Computed values

Compound, Space group, Theory, High-frequency dielectric constant ε∞, Wavenumber of the softest optical phonon [cm⁻¹], Wavenumber of the highest vibrational mode at the Brillouin zone center with TO–LO splitting [cm⁻¹], Vibrational frequency of potassium moving in phase with its own copies [cm⁻¹]
monoclinic K5ReO6, "C2/m, No. 12", DFT-r2SCAN, 3.18, 16, 757, 156